Computed values

compound; functional; unit-cell volume (Z = 6) [Å³]
moissanite-6H (SiC); WC; 124.7